First-principles data

## CrFeCoGe (space group #44)
r2SCAN results
volume of the conventional unit cell: 94.32 Å³
number of atoms in the cell: 8

## Heusler LiPd2Ge (space group #225)
LDA results
volume of the conventional unit cell: 209.0 Å³
number of formula units Z: 4

## In2PN (space group #115)
PBE+D4 results
volume of the conventional unit cell (Z = 1): 81.83 Å³

## rock-salt SnTe (space group Fm-3m)
r2SCAN results
volume of the conventional unit cell (Z = 4): 259.4 Å³

## Co4Ni (space group #87)
HSE06 results
remark: doubtful: the cell isn't fully relaxed
volume of the conventional unit cell (Z = 2): 114.6 Å³
volume per atom: 11.46 Å³

## NaCoZr2H11 (space group #12)
PBE results
volume of the conventional unit cell (Z = 2): 270.5 Å³

## Li2NbF6 (space group #12)
PBEsol results
volume of the conventional unit cell: 193.1 Å³
number of formula units Z: 2

## MgZrNi2 (space group #71)
HISS results
volume of the conventional unit cell (Z = 2): 118.8 Å³
volume per atom: 14.85 Å³